{"formula": "Mo(NH₃)₄O(OH)·2H₂O", "sg": "Cm, #8", "xc": "derived from the RPA on the spins' coupling (on r²SCAN+U's orbitals)", "RPA stabilization energy of the lowest antiferro- or ferrimagnetic order over FM [meV per magnetic atom]": 380}
{"formula": "Mn₂NNaS", "sg": "P4mm, #99", "xc": "derived from the RPA on the spins' coupling (on r²SCAN+U's orbitals)", "RPA stabilization energy of the lowest antiferro- or ferrimagnetic order over FM [meV per magnetic atom]": 415}